Simulation summary

According to rMGGAC, LaBiRuAlO6 in R3 (remark: another spin order may be lower) has a net magnetisation per formula unit of 1.0 Bohr magnetons.